r2SCAN gives Zr2NbRh2 (Immm) a density of states within about 0.2 eV of the Fermi level of 0.847 states/eV per atom, a shear modulus (Hill average) of 38.70 GPa, a Young's modulus (Hill average) of 107.8 GPa, a Poisson's ratio (Hill average) of 0.393, a longitudinal speed of sound in a polycrystal of 5.088 km/s and a transverse speed of sound in a polycrystal of 2.139 km/s.

HSE06 gives F11HK4OSi2 (P2_12_12_1) a computed band gap of 8.17 eV.

PBEsol predicts that B7NSb6 (R3) has a lowest optical phonon at the zone centre (negative if imaginary) of 123.8 cm⁻¹, a mean electronic relative permittivity of 12.77 and a long-wavelength refractive index (mean over directions) of 3.573.

r2SCAN with HSE06 band edges predicts that a Se-on-As substitution (Se_As) in As2LaO2YZn2 (P4mm) (1a site, fractional coordinates 0, 0, 0.46, growth limit where the defect forms most readily) has a formation energy with Fermi level in mid gap of 0.92 eV.

r2SCAN predicts that LaPb3O (P4/nmm) has a magnetic moment of 0.00 μB per atom.

HSE06 gives AlO5Sr2Tl (Ima2) a volume of 14.8 Å³ per atom.

r2SCAN predicts that Bi2Hf6Ru (P-62m) (remark: metallic, and in good metals electrons carry most of the heat) has a bulk over shear modulus of 2.13, a longitudinal sound speed of 3.85 km/s, a transverse sound speed of 2.07 km/s, a mean sound speed of 2.31 km/s, a Debye temperature of 246 K and a minimum lattice thermal conductivity of 0.57 W/(m K).

HSE06 predicts that C14H8CuN6O2 (P-1) has a computed band gap of 2.58 eV.

r2SCAN predicts that Pd2Ta (Immm) ((100) in-plane biaxial strain of -0.75%) has a lowest optical phonon at the zone centre (negative if imaginary) of 120.7 cm⁻¹.

HSE06+SOC predicts that electrons in Cs3SiF7 (P4/mbm) has a Seebeck coefficient at 900 K (doping 1e+18 per cm³) of -532 μV/K, a Seebeck coefficient at 900 K (doping 1e+19 per cm³) of -335 μV/K and a Seebeck coefficient at 900 K (doping 1e+20 per cm³) of -154 μV/K.

r2SCAN predicts that L12 Cu3Pd (Pm-3m) (uniaxial strain ∥ [001]: +1%) has a density of 9.901 g/cm³, a mean distance to the nearest neighbour of 2.590 Å, a shortest distance from Pd to its first shell of neighbours of 2.590 Å, a longest distance from Pd to its first shell of neighbours of 2.608 Å and a mean transverse strain of -0.395 %.

HSE06 predicts that the vacancy-Y pair (V_N–Y_Al) in w-aluminum nitride (remark: another spin is within 0.1 eV) has a net spin moment (charge -1) of 2 μB.

r2SCAN predicts that Ba14LiN6Na14 (Fm-3m) has a bulk modulus of 7 GPa.

r2SCAN+rVV10 predicts that TlTaSe3 (Pnma) has a mean Bader basin volume (Tl) of 27.3 Å³, a mean Bader basin volume (Ta) of 13.6 Å³ and a mean Bader basin volume (Se) of 29.2 Å³.

HSE06+SOC predicts that free carriers (electrons) in Ba5Nb4O15 (P-3m1) has a Seebeck coefficient at 900 K (doping 1e+18 per cm³) of -772 μV/K, a Seebeck coefficient at 900 K (doping 1e+19 per cm³) of -574 μV/K, a Seebeck coefficient at 900 K (doping 1e+20 per cm³) of -378 μV/K and a Seebeck coefficient at 900 K (doping 1e+21 per cm³) of -192 μV/K.

r2SCAN predicts that CaGe2PdPt (I-4m2) has a volume of 18.8 Å³ per atom.

PBEsol gives Hf6NiSb2 (P-62m) (on the lattice of Hf6NiGa2) a lowest optical phonon at the zone centre (negative if imaginary) of 88.98 cm⁻¹.

r2SCAN predicts that LaAu2Sn (Fm-3m) has an absorption of a small sphere in water (400 to 700 nm) of 26 μm²/μm³ and an absorption of a small sphere in water (700 to 1350 nm) of 3.2 μm²/μm³.

r2SCAN gives BaPtCuAl (R3m) a volume of 23.5 Å³ per atom.

r2SCAN+rVV10 with HSE06 band edges predicts that orthorhombic GeS(001) on a wolframite-type InNbO4(010) substrate has a valence offset (film less substrate) of 2.96 eV and a conduction offset (film less substrate) of -0.22 eV.

r2SCAN+rVV10 predicts that TlPHSe3 (C2/m) has a hole mass (along a) of 0.64 m_e, a hole mass (along b) of 0.67 m_e and a hole mass (normal to the ab plane) of 7.0 m_e.

r2SCAN gives a (100)-oriented SRO surface (C2/m) (O-terminated, with Sr beneath) an outer atoms move out from slab middle (O) of -0.08 Å.

r2SCAN gives B2Ba3Pt6Rh (R-3m) a states at the Fermi level of 0.39 per eV per atom.

WC gives an As-on-Se substitution (As_Se) (site 2 of 5) in Cd5Se5TeZn (P1) (substituted fraction x = 1/10) a computed widest gap near the Fermi level of 0.278 eV and a computed gap between filled and empty levels of 0.000 eV.